{"compound": "PbS", "space_group": "Cmcm, #63", "method": "HSE06+D3", "magnetic moment [μB/formula unit]": 0.00}
{"compound": "HfCrN₂", "space_group": "P-3m1, #164", "method": "DFT-LDA", "remark": "another spin order may be lower", "net moment per formula unit [μB]": 2.27}
{"compound": "MoMn2B2C", "space_group": "Cmmm", "method": "DFT (PBE)", "total magnetic moment [μB/formula unit]": 0.00}
{"compound": "SrPa₂Ir₃", "space_group": "Cmcm, #63", "method": "r2SCAN meta-GGA", "net moment [μB/formula unit]": 0.00}
{"compound": "Ti₇Mn₈Sn₅", "space_group": "I4/m, #87", "method": "r2SCAN meta-GGA", "total spin moment [μB/formula unit]": 16.92}
{"compound": "Fe₂MoAl", "space_group": "Fm-3m, #225", "method": "r2SCAN meta-GGA", "magnetic moment per formula unit [μB]": 0.00}
{"compound": "CsCl-type TiCo", "method": "RPBE", "total magnetic moment per formula unit [μB]": 0.89}
{"compound": "GeCl", "space_group": "R-3m", "method": "r2SCAN meta-GGA", "net magnetic moment per formula unit [μB]": 0.00}